{"formula": "PbGd4Se3", "sg": "I4/mmm", "xc": "r2SCAN meta-GGA", "volume of the unit cell [Å³]": 427.0, "number of formula units Z": 2}
{"formula": "Sr3NiN2O", "sg": "P4/mmm", "xc": "r2SCAN meta-GGA", "cell volume V [Å³]": 125.8, "number of atoms in the cell": 7}